Computed values

| Crystal | Symmetry | Method | Result |
|---|---|---|---|
| monoclinic NiGa2Cl8 | #15 | r2SCAN+U+rVV10 | modulus of rigidity (G) 8.0 GPa; modulus of elasticity 20.1 GPa; Poisson ratio (ν) 0.26; ρ 2.97 g/cm^3; hydrostatic bulk modulus 12.2 GPa; AU 2.1 |
| monoclinic BaZn(PO4)F | #14 | DFT (PBEsol) | modulus of rigidity (G) 27 GPa; modulus of elasticity 69 GPa |
| Zr2Ta3Si4 | P21/c | r2SCAN meta-GGA | modulus of rigidity (G) 122 GPa; modulus of elasticity 302 GPa; Poisson ratio (ν) 0.23; ρ 9.36 g/cm^3; hydrostatic bulk modulus 189 GPa; AU 0.07 |
| Ba2MnTiO6 | R-3m | r2SCAN+U | modulus of rigidity (G) 78.1 GPa; modulus of elasticity 198 GPa; Poisson ratio (ν) 0.26; ρ 6.03 g/cm^3; hydrostatic bulk modulus 140 GPa; AU 0.29 |
| trigonal Sn4AsTe7 | #164 | r2SCAN+rVV10 | modulus of rigidity (G) 12.2 GPa; modulus of elasticity 32.9 GPa; Poisson ratio (ν) 0.34; ρ 6.44 g/cm^3; hydrostatic bulk modulus 33.4 GPa; AU 2.5 |
| cubic La3PI3 | #214 | r2SCAN+rVV10 | modulus of rigidity (G) 21.1 GPa; modulus of elasticity 53.7 GPa; Poisson ratio (ν) 0.27; ρ 5.69 g/cm^3; hydrostatic bulk modulus 38.8 GPa; AU 1.6 |